First-principles data

crystal; space group; theory; remark; result
C10H11NO2S; No. 2; r²SCAN+rVV10; -; "cell volume V (Z = 2) 476.5 Å³; volume per atom 9.530 Å³"
SrSiSO2; No. 123; r²SCAN; -; "cell volume V 65.91 Å³; number of atoms in the cell 5"
SnSi2; I41/amd; AM05; -; "cell volume V 293.5 Å³; number of formula units Z 4"
Sr4CaO5; No. 166; HSE; -; "cell volume V (hexagonal axes) 492.9 Å³; number of atoms in the cell 30"
FePt; No. 221; GGA-PBEsol; not the ground state; "cell volume V (Z = 1) 27.30 Å³; volume per atom 13.65 Å³"
MgCd3S4; No. 6; GGA-PBEsol; -; "cell volume V (8 atoms) 193.8 Å³; volume per atom 24.22 Å³"
C4H3Cl4O4Rb; No. 2; r²SCAN+rVV10; -; "cell volume V (Z = 2) 486.1 Å³; volume per atom 15.19 Å³"
HfW2N; No. 65; r²SCAN-L; -; "cell volume V (8 atoms) 117.8 Å³; volume per atom 14.73 Å³"
Ge2ZrSiO6; Amm2; GGA-PBE; -; cell volume V (Z = 2) 263.8 Å³
HPTe3; No. 148; vdW-DF-cx; -; "cell volume V (hexagonal axes) 678.9 Å³; number of formula units Z 6; volume per atom 22.63 Å³"
VCr2; Cmcm; r²SCAN; -; cell volume V (Z = 4) 141.7 Å³
RbMgGaF6; No. 216; r²SCAN; -; cell volume V (Z = 4) 487.4 Å³
Cu2SiTe3; No. 9; r²SCAN+rVV10; -; "cell volume V 614.4 Å³; number of atoms in the cell 24"
La3HfPd12; No. 123; r²SCAN; -; "cell volume V 285.1 Å³; number of atoms in the cell 16"
Y2ZnCu; No. 225; GGA-PBEsol; -; "cell volume V 335.5 Å³; number of formula units Z 4"
ZrNiSn; No. 194; r²SCAN; -; cell volume V (Z = 4) 218.2 Å³
Ti3Pt; No. 63; GGA-PBEsol; -; cell volume V (Z = 4) 261.6 Å³
C6H8MnN8O4; No. 58; r²SCAN+rVV10; -; "cell volume V 565.4 Å³; number of atoms in the cell 54"
Sc2IrIn; No. 225; r²SCAN; -; "cell volume V 305.0 Å³; number of atoms in the cell 16"
Ba6In4O10TeSe; No. 139; GGA-PBEsol; -; "cell volume V 832.8 Å³; number of atoms in the cell 44; volume per atom 18.93 Å³"
Al4P3As; No. 160; GFN1-xTB (tight binding); -; "cell volume V (hexagonal axes) 515.2 Å³; number of formula units Z 3"
WRuAl; No. 151; HISS+SOC; -; "cell volume V 128.6 Å³; number of formula units Z 3"
AuCuAl4; No. 97; EAM (force field); -; "cell volume V 207.1 Å³; number of atoms in the cell 12; volume per atom 17.26 Å³"
HoBr3; No. 12; r²SCAN+rVV10; -; "cell volume V 541.3 Å³; number of atoms in the cell 16; volume per atom 33.83 Å³"